Simulation summary

When CuCa2Ge2 (C2/m, monoclinic) is calculated with r2SCAN+rVV10, the bulk modulus B is 64 GPa.